Calculated properties

With OFR2, we obtain for TlAgTe2 [I-4m2] a unit cell volume of 229.1 Å³ and a number of atoms in the cell of 8. With DFT (r2SCAN), we obtain for Tc6IrSi [P-6] a unit cell volume (8 atoms) of 111.5 Å³ and a volume per atom of 13.94 Å³. Calculations on ScTi2Si2 [P4/mbm, No. 127] with HSE12s yield a unit-cell volume of 160.5 Å³ and a number of formula units Z of 2. With DFT-PBEsol, we obtain for Al3PAs2 [Imm2] a cell volume V of 264.8 Å³ and a number of atoms in the cell of 12. Calculations on RbCrF6 [R-3, No. 148] with DFT (r2SCAN) yield a unit cell volume (hexagonal axes) of 358.6 Å³, a number of formula units Z of 3 and a volume per atom of 14.94 Å³. With HISS, we obtain for A15 Cr a conventional cell volume (8 atoms) of 88.63 Å³. Calculations on Ti4Nb3Al9 [P4/mmm, No. 123] with DFT (r2SCAN) yield a unit cell volume (16 atoms) of 258.7 Å³ and a volume per atom of 16.17 Å³. Calculations on Sr3NiO4F [I4/mcm] with PBE+U yield a volume of the unit cell (36 atoms) of 533.2 Å³.